{"formula": "PbI₂/MoO₃ vdW heterojunction", "xc": "r²SCAN+rVV10", "remark": "unreliable, as it has next to no gap", "binding energy [meV/Å²]": 6.94, "spacing [Å]": 3.18}
{"formula": "WSi₂N₄/MgPSe₃ vdW heterojunction", "xc": "r²SCAN+rVV10", "binding energy [meV/Å²]": 15.2, "spacing [Å]": 3.31, "interface dipole [eV]": -0.120}
{"formula": "WSeTe on Mo0.5W0.5Te2", "xc": "r²SCAN+rVV10", "binding energy [meV/Å²]": 17.39, "spacing [Å]": 3.916, "interface dipole [eV]": -0.05}
{"formula": "BN/MgAl₂Se₄ vdW heterojunction", "xc": "r²SCAN+rVV10", "binding energy [meV/Å²]": 13.9, "spacing [Å]": 3.48, "interface dipole [eV]": -0.119}